First-principles data

1. ScMgNiRh (P4mm): r2SCAN meta-GGA Sc 3d orbital occupancy per atom 1.9, band center ε_3d − E_F of occupied Sc states -2.34 eV, Ni 3d orbital occupancy per atom 9.0, band center ε_3d − E_F of occupied Ni states -1.80 eV, Rh 4d orbital occupancy per atom 8.6, band center ε_4d − E_F of occupied Rh states -2.57 eV
2. yttrium pyrogermanate (Y2Ge2O7) (C2/m): r2SCAN meta-GGA Y 4d orbital occupancy per atom 1.1, DOS-weighted average of E − E_VBM over occupied Y 4d states -2.29 eV, Ge 4s orbital occupancy per atom 0.5, DOS-weighted average of E − E_VBM over occupied Ge 4s states -6.66 eV, Ge 4p orbital occupancy per atom 1.0, DOS-weighted average of E − E_VBM over occupied Ge 4p states -3.56 eV
3. barium hexatitanate (BaTi6O13) (P-1): r2SCAN meta-GGA Ba 5p orbital occupancy per atom 5.9, DOS-weighted average of E − E_VBM over occupied Ba 5p states -10.10 eV, Ti 3d orbital occupancy per atom 1.9, DOS-weighted average of E − E_VBM over occupied Ti 3d states -3.04 eV, O 2p orbital occupancy per atom 4.9, DOS-weighted average of E − E_VBM over occupied O 2p states -2.18 eV
4. MgRhAgIn (F-43m): r2SCAN meta-GGA Rh 4d orbital occupancy per atom 8.7, band center ε_4d − E_F of occupied Rh states -2.06 eV, Ag 4d orbital occupancy per atom 9.8, band center ε_4d − E_F of occupied Ag states -5.65 eV, In 5s orbital occupancy per atom 1.3, band center ε_5s − E_F of occupied In states -6.56 eV
5. In4SnTe7 (Pmn2_1): r²SCAN+rVV10 Te 5s orbital occupancy per atom 1.7, DOS-weighted average of E − E_VBM over occupied Te 5s states -10.86 eV, Te 5p orbital occupancy per atom 4.3, DOS-weighted average of E − E_VBM over occupied Te 5p states -2.34 eV
6. Ce2Ru3Ge5 (Ibam): r2SCAN meta-GGA Ge 4s orbital occupancy per atom 1.3, band center ε_4s − E_F of occupied Ge states -9.01 eV, Ge 4p orbital occupancy per atom 2.6, band center ε_4p − E_F of occupied Ge states -3.46 eV
7. C26H20B2F8N8Pd (P-1): r²SCAN+rVV10 N 2p orbital occupancy per atom 3.1, DOS-weighted average of E − E_VBM over occupied N 2p states -5.30 eV, H 1s orbital occupancy per atom 0.7, DOS-weighted average of E − E_VBM over occupied H 1s states -5.77 eV, F 2p orbital occupancy per atom 5.6, DOS-weighted average of E − E_VBM over occupied F 2p states -3.95 eV
8. FeCoAlSi (F-43m): r2SCAN meta-GGA Si 3p orbital occupancy per atom 2.9, band center ε_3p − E_F of occupied Si states -5.48 eV
9. La5AgSi2 (I4/mcm): r2SCAN meta-GGA Si 3p orbital occupancy per atom 2.8, band center ε_3p − E_F of occupied Si states -2.12 eV
10. Ti4In5Al2 (P2/m): r2SCAN meta-GGA Al 3p orbital occupancy per atom 2.3, band center ε_3p − E_F of occupied Al states -3.51 eV
11. TiRhCuZn (I-4m2): r2SCAN meta-GGA Zn 3d orbital occupancy per atom 9.9, band center ε_3d − E_F of occupied Zn states -7.71 eV
12. CuScSe2 (C2/m): r2SCAN meta-GGA Cu 3d orbital occupancy per atom 9.7, DOS-weighted average of E − E_VBM over occupied Cu 3d states -2.34 eV, Sc 3d orbital occupancy per atom 1.7, Se 4p orbital occupancy per atom 4.8, DOS-weighted average of E − E_VBM over occupied Se 4p states -3.47 eV
13. Np2O2Cl5 (C2/m): r²SCAN+U Np 6d orbital occupancy per atom 1.5, band center ε_6d − E_F of occupied Np states -3.72 eV, Np 5f orbital occupancy per atom 3.7, band center ε_5f − E_F of occupied Np states -1.97 eV, O 2p orbital occupancy per atom 4.4, band center ε_2p − E_F of occupied O states -3.89 eV
14. VAsO2Cl (P2_1/m): r²SCAN+U V 3d orbital occupancy per atom 3.5, DOS-weighted average of E − E_VBM over occupied V 3d states -0.89 eV, As 4s orbital occupancy per atom 1.5, DOS-weighted average of E − E_VBM over occupied As 4s states -8.42 eV, As 4p orbital occupancy per atom 1.7, DOS-weighted average of E − E_VBM over occupied As 4p states -5.19 eV
15. La6CuIn5 (Cmmm): r2SCAN meta-GGA La 5d orbital occupancy per atom 2.2, band center ε_5d − E_F of occupied La states -1.69 eV, La 4f orbital occupancy per atom 0.1, band center ε_4f − E_F of occupied La states -0.99 eV, Cu 3d orbital occupancy per atom 9.7, band center ε_3d − E_F of occupied Cu states -2.53 eV
16. Sn(OH)Br (C2/m): r²SCAN+rVV10 H 1s orbital occupancy per atom 0.3, DOS-weighted average of E − E_VBM over occupied H 1s states -7.25 eV, Br 4p orbital occupancy per atom 5.4, DOS-weighted average of E − E_VBM over occupied Br 4p states -2.14 eV
17. MnRuPdAl (F-43m): r2SCAN meta-GGA Al 3p orbital occupancy per atom 2.3, band center ε_3p − E_F of occupied Al states -3.73 eV
18. Ag2AlCr2S6 (C2/m): r2SCAN meta-GGA Ag 4d orbital occupancy per atom 9.8, band center ε_4d − E_F of occupied Ag states -3.48 eV, Al 3p orbital occupancy per atom 1.7, Cr 3d orbital occupancy per atom 4.7, band center ε_3d − E_F of occupied Cr states -2.39 eV, S 3p orbital occupancy per atom 4.7
19. Mn2TiO4 (P4322): r²SCAN+U Mn 3d orbital occupancy per atom 5.2, DOS-weighted average of E − E_VBM over occupied Mn 3d states -2.85 eV, Ti 3d orbital occupancy per atom 1.9, DOS-weighted average of E − E_VBM over occupied Ti 3d states -4.87 eV, O 2p orbital occupancy per atom 5.1, DOS-weighted average of E − E_VBM over occupied O 2p states -4.21 eV
20. ZrSn(PO4)2 (C2/m): r2SCAN meta-GGA Zr 4d orbital occupancy per atom 1.7, DOS-weighted average of E − E_VBM over occupied Zr 4d states -4.76 eV, Sn 5s orbital occupancy per atom 1.9, DOS-weighted average of E − E_VBM over occupied Sn 5s states -3.36 eV, Sn 5p orbital occupancy per atom 0.8, DOS-weighted average of E − E_VBM over occupied Sn 5p states -4.04 eV
21. Y2Pd5Ge2 (P4/mmm): r2SCAN meta-GGA Ge 4p orbital occupancy per atom 3.0, band center ε_4p − E_F of occupied Ge states -3.60 eV
22. La3Ag8Al3 (C2/m): r2SCAN meta-GGA Al 3p orbital occupancy per atom 2.5, band center ε_3p − E_F of occupied Al states -2.33 eV
23. Sr2RhPtSn4 (Amm2): r2SCAN meta-GGA Rh 4d orbital occupancy per atom 8.6, band center ε_4d − E_F of occupied Rh states -2.36 eV, Pt 5d orbital occupancy per atom 9.1, band center ε_5d − E_F of occupied Pt states -3.60 eV, Sn 5s orbital occupancy per atom 1.5, band center ε_5s − E_F of occupied Sn states -7.43 eV
24. ordered Nb3In0.25Ga0.75 (Pmmm): r2SCAN meta-GGA Ga 4s orbital occupancy per atom 1.0, band center ε_4s − E_F of occupied Ga states -7.05 eV, Ga 4p orbital occupancy per atom 2.3, band center ε_4p − E_F of occupied Ga states -2.68 eV
25. Rh3Pb2Se2 (R-3m): r2SCAN meta-GGA Rh 4d orbital occupancy per atom 8.3, band center ε_4d − E_F of occupied Rh states -2.49 eV, Pb 6s orbital occupancy per atom 1.7, band center ε_6s − E_F of occupied Pb states -8.62 eV, Pb 6p orbital occupancy per atom 2.1, band center ε_6p − E_F of occupied Pb states -3.54 eV
26. BaSrB2O5 (P2_1/c): r2SCAN meta-GGA Ba 5p orbital occupancy per atom 5.9, DOS-weighted average of E − E_VBM over occupied Ba 5p states -10.43 eV, B 2p orbital occupancy per atom 1.1, DOS-weighted average of E − E_VBM over occupied B 2p states -4.00 eV, O 2p orbital occupancy per atom 5.1, DOS-weighted average of E − E_VBM over occupied O 2p states -2.27 eV
27. Y4Ir7Ga6 (Im-3m): r2SCAN meta-GGA Y 4d orbital occupancy per atom 2.1, band center ε_4d − E_F of occupied Y states -3.03 eV, Ir 5d orbital occupancy per atom 8.0, band center ε_5d − E_F of occupied Ir states -2.57 eV, Ga 4s orbital occupancy per atom 1.2, band center ε_4s − E_F of occupied Ga states -6.75 eV
28. Ra3MnThS6 (R-3c): r²SCAN+rVV10 Mn 3d orbital occupancy per atom 5.3, DOS-weighted average of E − E_VBM over occupied Mn 3d states -2.60 eV, Th 6d orbital occupancy per atom 2.4, Th 5f orbital occupancy per atom 0.7, DOS-weighted average of E − E_VBM over occupied Th 5f states -1.82 eV, S 3p orbital occupancy per atom 5.1
29. HoP (Fm-3m): r2SCAN meta-GGA Ho 5d orbital occupancy per atom 2.0, P 3p orbital occupancy per atom 4.0, band center ε_3p − E_F of occupied P states -2.25 eV
30. TiTaCo (Fmmm): r2SCAN meta-GGA Ti 3d orbital occupancy per atom 2.9, band center ε_3d − E_F of occupied Ti states -1.61 eV, Ta 5d orbital occupancy per atom 4.1, band center ε_5d − E_F of occupied Ta states -2.08 eV, Co 3d orbital occupancy per atom 7.9, band center ε_3d − E_F of occupied Co states -2.14 eV
31. CuAuIn (Imma): r2SCAN meta-GGA Cu 3d orbital occupancy per atom 9.8, band center ε_3d − E_F of occupied Cu states -2.70 eV, Au 5d orbital occupancy per atom 9.7, band center ε_5d − E_F of occupied Au states -5.06 eV, In 5s orbital occupancy per atom 1.3, band center ε_5s − E_F of occupied In states -5.39 eV
32. Sr3Au8Bi (R3m): r2SCAN meta-GGA Au 5d orbital occupancy per atom 9.8, band center ε_5d − E_F of occupied Au states -4.59 eV, Bi 6s orbital occupancy per atom 1.9, band center ε_6s − E_F of occupied Bi states -10.84 eV, Bi 6p orbital occupancy per atom 4.0, band center ε_6p − E_F of occupied Bi states -2.35 eV